Calculated properties

compound, space group, theory, daylight through a 10 nm film [%], width of hyperbolic range [eV], mean interband ε2 from 800 to 2500 nm
Pd2YSrP2, "P-3m1, #164", DFT-r2SCAN, 39, 0.96, 9.5
Mg5LaSb4, "P-3m1, #164", r²SCAN+rVV10, 42, 0.27, 3.7
NiAuAl4, P4/mmm, DFT-r2SCAN, 61, 0.00, 28
HfY2N3, "I4/mmm, #139", DFT-r2SCAN, 93, 0.00, 0.81
ordered Ba0.5Ca0.5, "Pmma, #51", DFT-r2SCAN, 43, 0.00, 22